Formula, Symmetry, Method, Number of electrons in occupied 2p states per C atom, Occupied C 2p band centre relative to the VBM [eV], Number of electrons in occupied 2p states per O atom, Occupied O 2p band centre relative to the VBM [eV], Number of electrons in occupied 3p states per S atom, Occupied S 3p band centre relative to the VBM [eV]
C12H14FeN2O2S2, P-1, r2SCAN+rVV10, 2.6, -6.36, 4.4, -7.48, 4.4, -2.17